Computed values

When tetragonal yttrium palladium germanide YPd2Ge2 (I4/mmm, no. 139) is calculated with r2SCAN, the isochoric heat capacity (50 K) is 47.5 J/(mol K), the isochoric heat capacity (100 K) is 89.0 J/(mol K), the isochoric heat capacity (200 K) is 113.5 J/(mol K), the isochoric heat capacity (298 K) is 119.5 J/(mol K), the isochoric heat capacity (600 K) is 123.5 J/(mol K) and the isochoric heat capacity (1000 K) is 124.0 J/(mol K).